Calculated properties

compound, symmetry, system, functional, remark, result, measured
Mg2MnSbO6, No. 1, temp. 300 K, r2SCAN+U, -, "lattice thermal conductivity along the a axis within a single 100 nm grain 7.2 W/m-K; b-axis κph within one 100 nm crystallite 6.8 W/m-K; single-grain lattice thermal conductivity κl (c axis, 100 nm grain) 7.4 W/m-K", -
Na3Sc2PuS6, No. 12, -, r2SCAN meta-GGA, -, average Bader volume of Na 9.2 Å³; average Bader volume of Sc 10.3 Å³; average Bader volume of Pu 19.9 Å³; average Bader volume of S 31.4 Å³, -
ZrPt2Zn2, No. 11, -, r2SCAN meta-GGA, -, N(EF) 0.33 per eV per atom, -
TbNiAl2, Cmcm, -, r2SCAN meta-GGA, -, interband imaginary permittivity ε″ at 0.5 eV 38; interband imaginary permittivity ε″ at 0.75 eV 22; interband imaginary permittivity ε″ at 1 eV 20; interband imaginary permittivity ε″ at 1.25 eV 31; interband imaginary permittivity ε″ at 1.5 eV 28; interband imaginary permittivity ε″ at 2 eV 19, -
Cs3SrMg2H9, No. 164, -, r2SCAN meta-GGA, -, hole effective mass in the ab plane 1.8 m_e; mh* along c 1.9 m_e, -
PbZrO3, No. 38, electrons as charge carriers, HSE06+SOC, -, peak thermoelectric power factor per relaxation time at 300 K 5.3 ×10¹⁰ W/(m K² s); peak thermoelectric power factor per relaxation time at 600 K 14 ×10¹⁰ W/(m K² s); peak thermoelectric power factor per relaxation time at 900 K 25 ×10¹⁰ W/(m K² s), -
Pd8Al2B, C2/m, -, r2SCAN meta-GGA, -, reflectance at 450 nm 55 %; reflectance at 550 nm 58 %; reflectance at 633 nm 59 %; reflectance at 650 nm 59 %, -
LiAm2O3, No. 71, -, r2SCAN meta-GGA, -, Am 6d contribution to N(EF) in states per eV per Am atom 0.070; Am 5f contribution to N(EF) in states per eV per Am atom 1.71; O 2p contribution to N(EF) in states per eV per O atom 0.13, -
AgZrNO, No. 123, under an applied pressure of 5 GPa, PET-OMAD-S (machine-learned potential), -, V/N 11.7 Å^3/atom, -
La6SeS5, No. 12, -, r2SCAN+rVV10, -, interband imaginary permittivity ε″ at 0.5 eV 26; interband imaginary permittivity ε″ at 0.75 eV 9.7; interband imaginary permittivity ε″ at 1 eV 4.8; interband imaginary permittivity ε″ at 1.25 eV 2.7; interband imaginary permittivity ε″ at 1.5 eV 2.1; interband imaginary permittivity ε″ at 2 eV 1.6, -
AgBiS2, No. 166, "S vacancy (V_{S}), optimal growth conditions for forming the defect", r2SCAN with HSE06 band edges, further charges may be stable, charge-state +2 formation energy (EF at the VB maximum) 0.15 eV; charge-state +1 formation energy (EF at the VB maximum) 0.91 eV; charge-state 0 formation energy (EF at the VB maximum) 1.25 eV, -
NbCo3Al2, P4/mmm, -, SevenNet-0 (machine-learned potential), -, minimum optical phonon frequency ω_min at the Γ point (imaginary modes negative) 76.66 cm-1, -
La2CdCoO6, No. 148, -, r2SCAN+U, -, electric field gradient Vzz at Co 14.2 ×10²¹ V/m²; asymmetry parameter of the electric field gradient at Co 0.00; modulus of the cobalt nuclear quadrupole coupling e²Qq/h 144 MHz; position of the highest-frequency peak in the cobalt NQR spectrum 30.9 MHz; electric field gradient Vzz at O 9.17 ×10²¹ V/m²; asymmetry parameter of the electric field gradient at O 0.25, -
Pt2Pd3, No. 139, -, GGA-PBEsol, -, density of states within about 0.2 eV of the Fermi energy 1.897 states/eV per atom; Hill-averaged shear modulus GH 62.76 GPa; Hill Young's modulus EH 173.1 GPa; elastic stiffness c11 351.9 GPa; elastic stiffness c12 162.8 GPa; elastic stiffness c13 208.2 GPa, -
Al2SiS, No. 122, electrons as charge carriers, r2SCAN+SOC, -, Seebeck coefficient at 300 K and a carrier concentration of 1e+18 cm⁻³ -424 μV K⁻¹; Seebeck coefficient at 300 K and a carrier concentration of 1e+19 cm⁻³ -234 μV K⁻¹; Seebeck coefficient at 300 K and a carrier concentration of 1e+20 cm⁻³ -88 μV K⁻¹; Seebeck coefficient at 300 K and a carrier concentration of 1e+21 cm⁻³ -28 μV K⁻¹, -
LaNiP, No. 194, -, r2SCAN meta-GGA, -, La 5d contribution to N(EF) in states per eV per La atom 0.52; La 4f contribution to N(EF) in states per eV per La atom 0.048; Ni 3d contribution to N(EF) in states per eV per Ni atom 0.31; P 3p contribution to N(EF) in states per eV per P atom 0.17, -
Hf2NbCu, No. 123, -, r2SCAN meta-GGA, -, per-atom electron population of the occupied Hf(5d) states 3.1; occupied Hf 5d band centre relative to EF -1.81 eV; per-atom electron population of the occupied Nb(4d) states 4.4; occupied Nb 4d band centre relative to EF -1.50 eV; per-atom electron population of the occupied Cu(3d) states 9.6; occupied Cu 3d band centre relative to EF -3.48 eV, -
Sr2Al2SiO7, No. 4, -, r2SCAN meta-GGA, -, bulk/shear modulus ratio 1.87; speed of longitudinal sound waves 6.92 km/s; shear wave velocity 3.87 km/s; average elastic wave velocity vm 4.30 km/s; Debye temp. 538 K; minimum lattice thermal conductivity 1.4 W/m-K, -
YPd2Sn, No. 33, -, r2SCAN meta-GGA, -, calculated electronic band gap 0.00 eV, "YPd2Sn (phase not stated): band gap = 0 eV (a metal, no gap)"
Sr2ZrPt3Sb4, No. 115, -, r2SCAN meta-GGA, -, density of states within about 0.2 eV of the Fermi energy 0.425 states/eV per atom, -
CsAlGeSe3, No. 63, -, r2SCAN+rVV10, -, calculated direct gap Eg^dir 1.13 eV, -
MgCdGe2As4, No. 82, -, GGA-PBEsol, -, minimum optical phonon frequency ω_min at the Γ point (imaginary modes negative) 49.99 cm-1; lattice thermal conductivity (κxx + κyy + κzz)/3 at 300 K 6.406 W/m-K; 300 K lattice thermal conductivity (LTC) transverse to the c axis 6.572 W/m-K; c-axis lattice thermal conductivity at 300 K 6.073 W/m-K; Tr(κL)/3 at 300 K with zero isotopic mass variance 6.496 W/m-K, -
Mn11Si8, Pnma, -, r2SCAN meta-GGA, -, E_form -0.34 eV/atom, -
Rb2AcBiS4, P2/m, at 4 GPa, r2SCAN meta-GGA, -, minimum optical phonon frequency ω_min at the Γ point (imaginary modes negative) 27.93 cm-1, -